| compound | space group | experiment | theory | formation energy [eV/atom] |
|---|---|---|---|---|
| Sr3Bi2S5F2 | Imm2 | - | HSE06 | -1.94 |
| half-Heusler TiCoSb | - | - | r2SCAN | -0.66 |
| Rh2PdZn3 | P4/mmm | - | optPBE-vdW | -0.45 |
| V7O13 | P-1 | formation enthalpy -4811.5 kJ/mol (298 K) | r2SCAN | -2.66 |
| HfZrC2 | P4/mmm | - | r2SCAN | -1.04 |
| Pt3AuB | C2/m | - | r2SCAN | -0.21 |
| HfGe | Cmcm | - | r2SCAN | -0.67 |
| CuGa2Si2 | Cmcm | - | r2SCAN | -0.02 |